Within DFT (r2SCAN), tetragonal CrCaO₄ in I4₁/amd, no. 141 (for T = 600 K) is found to have a lattice thermal conductivity of 2.6 W/(m K), an isotopically pure lattice thermal conductivity of 2.6 W/(m K), a polycrystalline lattice thermal conductivity (100 nm grain size) of 2.3 W/(m K), a lattice thermal diffusivity of 0.94 mm²/s, a volumetric heat capacity at constant volume of 2.73 MJ/(m³ K) and a heat-capacity-weighted relative anharmonic linewidth (% of phonon frequency) of 7.2.

Within r2SCAN+U, orthorhombic CrSrKO₄ in Pnma, no. 62 is found to have a T_C of 3.8 K, a T_MFA of 5.2 K, a Curie–Weiss θ of 5.2 K, a spin-wave bandwidth of 6.0 meV, a magnon stiffness constant D of 12 meV Å² and a micromagnetic exchange stiffness of 0.05 pJ/m.